Computed values

| compound | space group | theory | result |
|---|---|---|---|
| monoclinic TiSnS4 | P2/m | PBE+D3(BJ) | unit cell volume (Z = 1) 122.3 Å³ |
| tetragonal CoIr | P4/mmm | r2SCAN | cell volume V (2 atoms) 25.26 Å³ |
| orthorhombic TiZrNi2 | Amm2 | PBEsol | volume of the unit cell 118.4 Å³; number of formula units Z 2 |
| orthorhombic LiLaRh4B4 | F222 | r2SCAN | unit cell volume (40 atoms) 572.0 Å³; volume per atom 14.30 Å³ |
| rhombohedral KNaMg2H3F3 | R-3m | r²SCAN+rVV10 | unit cell volume (hexagonal axes, Z = 3) 359.4 Å³; volume per atom 11.98 Å³ |
| rhombohedral Pm4HgS2 | R-3m | r²SCAN+rVV10 | volume of the unit cell (hexagonal axes) 570.1 Å³; number of formula units Z 3; volume per atom 27.15 Å³ |
| ZnO | F-43m | PBE | cell volume V 98.41 Å³; number of formula units Z 4 |
| L12 TiPd3 | - | LDA | cell volume 56.30 Å³; number of formula units Z 1; volume per atom 14.08 Å³ |
| Y2Pd2In | P4/mbm | r2SCAN | unit cell volume (Z = 2) 219.7 Å³ |
| rhombohedral AlAg | R-3m | LDA | volume of the conventional unit cell (hexagonal axes, 6 atoms) 93.84 Å³ |
| rhombohedral Rb4HgP2 | R-3m | r2SCAN | unit-cell volume (hexagonal axes, 21 atoms) 844.1 Å³; volume per atom 40.19 Å³ |
| Hf16Zr8Ge7RuO64 | P-42m | r2SCAN | unit cell volume 1044 Å³; number of atoms in the cell 96 |